Computed values

LiVCoAl (No. 216), (001) plane strained biaxially by -1.2%; B1WC; calculated band gap: 0.90 eV
rock-salt PrN (Fm-3m), holes; r2SCAN+SOC (remark: The undoped crystal's own electrons and holes change the coefficient by 10 μV/K or more up to 10¹⁹ per cm³ at 300 K, up to 10²⁰ at 600 K and up to 10²⁰ at 900 K, and the second set's often at heavier doping and lower temperature too. Those values, of which some even have their sign reversed, hang on the gap, and on giving electrons and holes the same relaxation time. r2SCAN usually makes a gap too narrow. In the DFT code and without spin-orbit coupling, HSE06 gives these bands a gap of 0.54 eV); highest power factor over relaxation time (300 K): 30 ×10¹⁰ W/(m K² s); highest power factor over relaxation time (600 K): 96 ×10¹⁰ W/(m K² s); highest power factor over relaxation time (900 K): 160 ×10¹⁰ W/(m K² s)
Rb2PtNp3O12 (No. 166); r2SCAN shifted to the HSE06 gap; refractive index at 589 nm (across c): 2.30; refractive index at 589 nm (along c): 2.40
PdSn2 (Fm-3m); r2SCAN; states at Fermi level with spin-orbit coupling: 0.36 per eV per atom